[TPSS] MoIr3 in P63/mmc: electronic DOS in a window of about ±0.2 eV centered on the Fermi energy = 0.592 states/eV per atom
[r²SCAN] MoRu4Co3 in Cmm2, at 1.5 GPa: electronic DOS in a window of about ±0.2 eV centered on the Fermi energy = 0.932 states/eV per atom, spin polarization near EF = -5.69 %, maximum spin magnetic moment on a single atom = 1.342 Bohr magnetons
[r²SCAN] Hf4CN in Cmmm: electronic DOS in a window of about ±0.2 eV centered on the Fermi energy = 0.410 states/eV per atom, polarization-averaged intraband plasma energy = 4.219 eV, directionally averaged resistivity–mean free path product = 14.60 10⁻¹⁶ Ω m²
[r²SCAN] B27 titanium monosilicide, shear strain of +1.12% between the [100] and [010] directions: electronic DOS in a window of about ±0.2 eV centered on the Fermi energy = 0.276 states/eV per atom, E_strain = 0.890 meV/atom, shear stress component = 1.720 GPa
[LDA] In3RuFe2 in P4/mmm: electronic DOS in a window of about ±0.2 eV centered on the Fermi energy = 1.134 states/eV per atom, spin polarization near EF = -65.36 %, maximum spin magnetic moment on a single atom = 1.873 Bohr magnetons
[LDA] Ag4Au3Mg2 in C2/m: electronic DOS in a window of about ±0.2 eV centered on the Fermi energy = 0.244 states/eV per atom
[optB86b-vdW] ZnAg5 in P-6m2: electronic DOS in a window of about ±0.2 eV centered on the Fermi energy = 0.294 states/eV per atom
[N12] TlPd6Sb in P4/mmm: electronic DOS in a window of about ±0.2 eV centered on the Fermi energy = 0.362 states/eV per atom
[HSE] LaRh2CoGa4 in R-3m, (11-20) surface, 6.2 Å film: electronic DOS in a window of about ±0.2 eV centered on the Fermi energy = 0.433 states/eV per atom
[HSE] MoSi2C3 in P3m1: electronic DOS in a window of about ±0.2 eV centered on the Fermi energy = 0.168 states/eV per atom
[r²SCAN] Pb2NiBa in Cmcm, uniaxial strain ∥ [100]: +0.5%: electronic DOS in a window of about ±0.2 eV centered on the Fermi energy = 0.648 states/eV per atom, E_strain = 0.118 meV/atom, axial stress under uniaxial loading (tensile positive) = 0.264 GPa
[HSE] Rh2TaMg in P4/mmm, constrained to the MgWRh2 lattice: electronic DOS in a window of about ±0.2 eV centered on the Fermi energy = 0.648 states/eV per atom, mean magnitude of the group velocity on the Fermi surface = 5.767 10⁵ m/s
[BLYP] La2MgSr in Fm-3m: electronic DOS in a window of about ±0.2 eV centered on the Fermi energy = 1.117 states/eV per atom, mean magnitude of the group velocity on the Fermi surface = 3.188 10⁵ m/s, polycrystalline shear modulus in the Voigt-Reuss-Hill approximation = 11.70 GPa, aggregate Young's modulus Y (VRH) = 30.51 GPa, C11 = 32.04 GPa, C12 = 22.81 GPa
[AM05] Cs2WBr6 in Fm-3m: electronic DOS in a window of about ±0.2 eV centered on the Fermi energy = 1.324 states/eV per atom
[GFN1-xTB (tight binding)] NiTi3S6 in R-3, uniaxial strain ∥ [1-100]: +3% (remark: doubtful: it relaxed to a cell whose proportions differ from the given one's by over 8%): electronic DOS in a window of about ±0.2 eV centered on the Fermi energy = 2.182 states/eV per atom, E_strain = 4.199 meV/atom, axial stress under uniaxial loading (tensile positive) = 2.384 GPa
[HISS] CuLa3Ge3 in Imm2, -3% (001) biaxial strain, out-of-plane dimension fixed: electronic DOS in a window of about ±0.2 eV centered on the Fermi energy = 0.624 states/eV per atom, E_strain = 24.62 meV/atom, average in-plane normal stress (+ tensile, − compressive) = -5.736 GPa
[r2SCAN+SOC] TaHfGe4 in C2/m: electronic DOS in a window of about ±0.2 eV centered on the Fermi energy = 0.408 states/eV per atom
[GGA-PBEsol] Al2AsSb in R-3m: electronic DOS in a window of about ±0.2 eV centered on the Fermi energy = 0.376 states/eV per atom, mean magnitude of the group velocity on the Fermi surface = 8.511 10⁵ m/s, polycrystalline shear modulus in the Voigt-Reuss-Hill approximation = 35.70 GPa, aggregate Young's modulus Y (VRH) = 92.80 GPa, C11 = 122.4 GPa, C12 = 53.08 GPa
[r²SCAN] PbPdI6 in R-3m, ε_biax = +1.5% in the (0001) plane (remark: doubtful: the k-mesh, or the interpolation on it, may be too coarse): electronic DOS in a window of about ±0.2 eV centered on the Fermi energy = 0.411 states/eV per atom
[HSE] Ni5GaSe2 in I4/mmm, -1% biaxial strain in the (001) plane: electronic DOS in a window of about ±0.2 eV centered on the Fermi energy = 0.267 states/eV per atom
[HSE] Co3Pd4Ni in Pmm2, +1% uniaxial strain along [010], other dimensions held: electronic DOS in a window of about ±0.2 eV centered on the Fermi energy = 0.386 states/eV per atom, spin polarization near EF = -47.25 %, maximum spin magnetic moment on a single atom = 2.446 Bohr magnetons
[GGA-PBEsol] AlPd2ScSr (100) surface in I-4m2, t_film = 6.4 Å: electronic DOS in a window of about ±0.2 eV centered on the Fermi energy = 0.754 states/eV per atom
[HSE] In4AuSb5 in I-4: electronic DOS in a window of about ±0.2 eV centered on the Fermi energy = 0.279 states/eV per atom
[vdW-DF2] TaFeLaBaO6 in I-4: electronic DOS in a window of about ±0.2 eV centered on the Fermi energy = 0.444 states/eV per atom, spin polarization near EF = -100 %, maximum spin magnetic moment on a single atom = 3.537 Bohr magnetons